PBEsol run on SnNi₄Dy (No. 65) finished: conventional cell volume = 177.0 Å³, number of atoms in the cell = 12, volume per atom = 14.75 Å³
optB86b-vdW run on GaAuMg₆ (No. 139) finished: unit cell volume (Z = 2) = 320.7 Å³, volume per atom = 20.04 Å³
optB88-vdW run on H₃SBr (No. 160) finished: volume of the conventional unit cell (hexagonal axes, 15 atoms) = 230.0 Å³, volume per atom = 15.33 Å³
r2SCAN+D4 run on orthorhombic FeSi₂ finished: cell volume V = 580.8 Å³, number of atoms in the cell = 48
PET-OMat-S (machine-learned potential) run on Zn₂CuMgSe₄ (No. 121) finished: unit cell volume (16 atoms) = 379.3 Å³
PET-OMAD-S (machine-learned potential) run on ZrTe2 (P21/m) finished: volume of the conventional unit cell (6 atoms) = 165.4 Å³, volume per atom = 27.57 Å³
AM05 run on Zn2SeTe (P3m1) finished: conventional cell volume = 104.4 Å³, number of atoms in the cell = 4
r²SCAN run on Ag₇Se₄O₁₆ (No. 5) finished: volume of the unit cell (Z = 2) = 804.6 Å³
PET-OMat-S (machine-learned potential) run on Al₅InN₆ (No. 156) finished: conventional cell volume = 137.6 Å³, number of atoms in the cell = 12, volume per atom = 11.46 Å³
PBEsol run on Bi₅AlBa₂ (No. 107) finished: cell volume = 512.7 Å³, number of atoms in the cell = 16, volume per atom = 32.05 Å³
r²SCAN run on Cr₂Mo₆ZrHf₃ (No. 160) finished: volume of the unit cell (hexagonal axes) = 618.6 Å³, number of atoms in the cell = 36
LDA run on Pt₄ZrHfMg₂ (No. 123) finished: unit cell volume (8 atoms) = 132.2 Å³, volume per atom = 16.53 Å³
PBEsol run on SnSiGe2 (Pmm2) finished: unit cell volume = 99.45 Å³, number of atoms in the cell = 4
r²SCAN run on BiPdMg (No. 216) finished: volume of the conventional unit cell = 269.8 Å³, number of formula units Z = 4, volume per atom = 22.49 Å³
PBE+D3(BJ) run on ReWS₄ (No. 187) finished: cell volume V (6 atoms) = 103.1 Å³, volume per atom = 17.19 Å³
MACE-MPA-0 (machine-learned potential) run on Pt₃MoMg₂ (No. 123) finished: unit cell volume (Z = 1) = 93.82 Å³